Simulation summary

According to r²SCAN+rVV10, a-La₁₉Hf₁₇.₅O₆₃.₅ (remark: a learned potential made the glass) has a specific mass of 7.53 g/cm^3.

According to r2SCAN, PtAlLa₂Ge₂ (Pc, no. 7) has a volumetric mass density of 7.610 g/cm^3, a mean nearest-neighbor separation of 2.730 Å, a cell parameter a of 6.136 Å, a unit cell dimension b of 6.128 Å, a c-axis lattice parameter of 8.072 Å and a β (conventional cell) of 111.9 degrees.